* Rh2AuZn3 (Cmmm): r2SCAN Vzz(Rh) 1.53 ×10²¹ V/m², rhodium electric field gradient (EFG) asymmetry parameter 0.46
* InSnSb₂ (R-3m, no. 166): r²SCAN+rVV10 Vzz(In) -0.61 ×10²¹ V/m², indium electric field gradient (EFG) asymmetry parameter 0.00, unsigned quadrupole coupling constant (QCC) of In 11.4 MHz, highest-frequency In NQR line 1.91 MHz, Vzz(Sn) 0.67 ×10²¹ V/m², tin electric field gradient (EFG) asymmetry parameter 0.00
* Co5RhPt6 (Immm): r2SCAN Vzz(Rh) -2.58 ×10²¹ V/m², rhodium electric field gradient (EFG) asymmetry parameter 0.91
* Sc₄O₃N (Pm-3m, no. 221): r2SCAN Vzz(O) 0.48 ×10²¹ V/m², oxygen electric field gradient (EFG) asymmetry parameter 0.00, unsigned quadrupole coupling constant (QCC) of O 0.294 MHz, highest-frequency O NQR line 0.088 MHz, Vzz(N) 0.00 ×10²¹ V/m²
* Ca₁₁AlAs₉ (Iba2, no. 45): r2SCAN Vzz(Al) -0.92 ×10²¹ V/m², aluminum electric field gradient (EFG) asymmetry parameter 0.78, unsigned quadrupole coupling constant (QCC) of Al 3.25 MHz, highest-frequency Al NQR line 0.891 MHz
* BaPt₃P (P4/nmm, no. 129): r2SCAN Vzz(Ba) -3.22 ×10²¹ V/m², barium electric field gradient (EFG) asymmetry parameter 0.00, unsigned quadrupole coupling constant (QCC) of Ba 18.4 MHz, highest-frequency Ba NQR line 9.19 MHz, Vzz(P) 0.52 ×10²¹ V/m², phosphorus electric field gradient (EFG) asymmetry parameter 0.00
* BaZn9Al4 (I4/mcm): r2SCAN Vzz(Ba) -0.96 ×10²¹ V/m², barium electric field gradient (EFG) asymmetry parameter 0.00, unsigned quadrupole coupling constant (QCC) of Ba 5.46 MHz, highest-frequency Ba NQR line 2.73 MHz, Vzz(Al) -0.50 ×10²¹ V/m², aluminum electric field gradient (EFG) asymmetry parameter 0.18
* SrRhGa₄Ge₂ (P4/mmm, no. 123): r2SCAN Vzz(Sr) 2.97 ×10²¹ V/m², strontium electric field gradient (EFG) asymmetry parameter 0.00, unsigned quadrupole coupling constant (QCC) of Sr 21.9 MHz, highest-frequency Sr NQR line 3.65 MHz, Vzz(Rh) -2.58 ×10²¹ V/m², rhodium electric field gradient (EFG) asymmetry parameter 0.00
* Fr₃TcO₄ (Pmn2₁, no. 31): r²SCAN+rVV10 Vzz(Tc) 1.13 ×10²¹ V/m², technetium electric field gradient (EFG) asymmetry parameter 0.01, unsigned quadrupole coupling constant (QCC) of Tc 3.52 MHz, highest-frequency Tc NQR line 0.586 MHz
* La₃N₂Br (P6₃/mmc, no. 194): r2SCAN Vzz(N) 0.80 ×10²¹ V/m², nitrogen electric field gradient (EFG) asymmetry parameter 0.00, unsigned quadrupole coupling constant (QCC) of N 0.395 MHz, highest-frequency N NQR line 0.296 MHz, Vzz(Br) 9.20 ×10²¹ V/m², bromine electric field gradient (EFG) asymmetry parameter 0.00
* SrLaZnRuO6 (Pc): r2SCAN Vzz(Sr) -4.24 ×10²¹ V/m², strontium electric field gradient (EFG) asymmetry parameter 0.62, unsigned quadrupole coupling constant (QCC) of Sr 31.3 MHz, highest-frequency Sr NQR line 5.05 MHz, Vzz(La) -9.94 ×10²¹ V/m², lanthanum electric field gradient (EFG) asymmetry parameter 0.52
* As₂Te₅ (C2/m, no. 12): r²SCAN+rVV10 Vzz(As) -8.96 ×10²¹ V/m², arsenic electric field gradient (EFG) asymmetry parameter 0.38, unsigned quadrupole coupling constant (QCC) of As 67.4 MHz, highest-frequency As NQR line 34.5 MHz